Compound & Space group & Case & Method & Remark & Result \\
\hline
C12H8F2N2O2 & P-1 & - & r²SCAN+rVV10 & - & atomic volume 9.6 Å3/atom \\
ordered NiSb₀.₅As₀.₅ & Pbcm & - & r2SCAN & - & electric field gradient (EFG) Vzz at antimony nuclei 9.53 ×10²¹ V/m²; η of the EFG at Sb 0.29; size of the Sb NMR quadrupolar coupling CQ 125 MHz; maximum antimony nuclear quadrupole resonance (NQR) frequency 36.9 MHz; electric field gradient (EFG) Vzz at arsenic nuclei 3.58 ×10²¹ V/m²; η of the EFG at As 0.09 \\
CaLa₂O₂F₄ & I4/mmm & - & r²SCAN+U, scaled to measurement & - & Mn²⁺ luminescence energy from r2SCAN+U 2.39 eV \\
Li2VF4 & Imma & - & r2SCAN & - & r2SCAN BTE mean free path Λ50 at 50% thermal conductivity accumulation at room temperature 18.9 nm; four-phonon scattering fraction for heat-carrying modes at room temperature from the Boltzmann transport equation with r2SCAN 10.6 % \\
NbSiC₂ & P3m1 & - & revTPSS & doubtful: it includes the strain energy of another functional's geometry & formation enthalpy 0.04 eV/atom \\
half-Heusler YPdBi & F-43m & tin-for-bismuth substitution, in the growth limit that most favours this defect & r²SCAN with HSE06 band edges & Its formation energy is below zero at every Fermi level, so either the crystal takes up this defect in bulk, or a competing phase that would limit it isn't listed & formation energy at the VBM for charge state 0 -0.29 eV; formation energy at the VBM for charge state -1 -0.28 eV \\
Ba₂ZrTiO₆ & Fm-3m & - & r2SCAN & - & Fröhlich coupling constant α for electrons 2.31; electron polaron binding energy 189 meV; electron polaron mass 1.2 m_0; valence-band Fröhlich constant 3.37; binding energy of the hole polaron 280 meV; polaron effective mass mp* (holes) 4.2 m_0 \\
SrV₃O₇(1 0 0) surface & Pnma & terminated by Sr over 2 O, O and 2 V, from the bulk band edges & HSE06 & - & surface ionization potential (IP) 4.13 eV \\
Ni₁₃Ga₉ & C2/m & - & r2SCAN & - & electronic DOS at the Fermi energy 0.45 per eV per atom \\
La2Ir3In5 & Cmc21 & - & r2SCAN & - & mean Bader charge on lanthanum atoms 1.49 e; mean Bader charge on iridium atoms -1.51 e; mean Bader charge on indium atoms 0.31 e \\
NbSe₂ & P4₂/mnm & under 2.5 GPa pressure & rev-vdW-DF2 & - & lowest ω_opt(Γ) (< 0 if imaginary) -32.15 cm⁻¹ \\
V₇Si₂N₁₀ & P6₃/mmc & - & Meep, on r²SCAN & - & extinction ratio of the wire grid at 248 nm 39.7 dB; wire-grid transmittance T at λ = 248 nm 43 % \\
C₄H₃BrN₂ & P2₁/c & - & r²SCAN+rVV10 & - & effective mass of holes at 5° to the a-axis 1.0 m_0; b-axis hole effective mass 2.3 m_0; hole effective mass mh* at 5° from the (001) normal 12 m_0 \\
Sr₂Cu₃O₂Se₂ & I4/mmm & - & r2SCAN & - & atomic volume 16.7 Å3/atom \\
Ti₃Cu₃O(1 1 0) surface & Fd-3m & terminated by a half-occupied layer of Cu over 2 Ti and, on the other side, terminated by a half-occupied layer of Cu over Ti₂Cu₃O & r2SCAN & - & average surface formation energy 1.99 J/m2; mean tensile surface stress τ (in-plane average) 1.5 N/m \\
CoReF6 & R-3 & - & r²SCAN+U & - & electron effective mass in the ab plane 8.1 m_0; electron effective mass along the c axis 20 m_0 \\
Zr₃Cu₄Ga₂ & C2/m & - & r2SCAN & - & formation enthalpy -0.36 eV/atom \\
Y₂RhIr & P4/mmm & - & r2SCAN & - & intensity reflection coefficient at 450 nm 31 %; intensity reflection coefficient at 550 nm 52 %; intensity reflection coefficient at 633 nm 63 %; intensity reflection coefficient at 650 nm 64 % \\
γ-K₂CO₃ & - & neutral carbon vacancy, 24-atom cell, chemical potentials of the pure elements & PBEsol & - & defect formation enthalpy ΔHf 6.68 eV \\
VIrAl₂ & Fm-3m & - & r2SCAN & - & calculated band gap with SOC 0.00 eV \\
Ba₄Sm₂Cu₂O₉ & P-4n2 & - & r²SCAN+U & 4f levels left out & ΔE_hull 0.0 meV per atom; density 6.81 g/cm3; net magnetic moment excluding 4f moments 0.00 μB per formula unit \\
Cs2SiBr6 & Fm-3m & - & r²SCAN+rVV10 shifted to the HSE06 gap & - & α_dir(589 nm) 0.00 per μm; η_max of an ideal 0.5 μm thick solar cell (direct transitions only) 2.2 % \\
Fr₃IrF₆ & C2/m & - & r2SCAN & - & atomic volume 22.8 Å3/atom \\
Na4SiSe4 & Pnma & - & r2SCAN & - & r2SCAN gap without SOC 2.86 eV \\
Mo₂Ru₅SiB₂ & P4/mbm & - & r2SCAN & - & imaginary dielectric function ε2 (interband only) at 3 eV 24; imaginary dielectric function ε2 (interband only) at 5 eV 13 \\
PtSiSb & Pbca & - & r2SCAN & - & average electron effective mass 0.65 m_0 \\
Ba₃Ga₅ & P6₃/mmc & lanthanum-for-barium substitution (18-fold site), substituted fraction x = 1/12 & rMS-RPBEl & - & electronic density of states near the Fermi level (within about 0.4 eV) 0.447 states/eV per atom \\
Ir₂Pt & P-3m1 & - & r2SCAN & - & imaginary dielectric function ε2 (interband only) at 0.5 eV 180; imaginary dielectric function ε2 (interband only) at 0.75 eV 125; imaginary dielectric function ε2 (interband only) at 1 eV 75; imaginary dielectric function ε2 (interband only) at 1.25 eV 47; imaginary dielectric function ε2 (interband only) at 1.5 eV 39; imaginary dielectric function ε2 (interband only) at 2 eV 26 \\
RbCrCl₃ & P-1 & - & r²SCAN+U+rVV10 & - & maximum spin moment within an atomic sphere 3.42 μ_B \\
ZnAl₂Te₃Se & P1 & hole carriers & r²SCAN with spin–orbit coupling & - & maximum power factor per unit relaxation time (PF/τ) at room temperature 12 ×10¹⁰ W/(m K² s); maximum power factor per unit relaxation time (PF/τ) at 600 K 32 ×10¹⁰ W/(m K² s); maximum power factor per unit relaxation time (PF/τ) at 900 K 47 ×10¹⁰ W/(m K² s) \\
In₂AuSn₂ & P3m1 & - & SOGGA & - & calculated VBM–CBM gap 0.00 eV \\
La3BeTiS7 & P63 & - & r2SCAN & - & electric field gradient (EFG) Vzz at lanthanum nuclei 12.0 ×10²¹ V/m²; η of the EFG at La 0.30; size of the La NMR quadrupolar coupling CQ 59.7 MHz; maximum lanthanum nuclear quadrupole resonance (NQR) frequency 12.7 MHz; electric field gradient (EFG) Vzz at beryllium nuclei -0.008 ×10²¹ V/m²; η of the EFG at Be 0.74 \\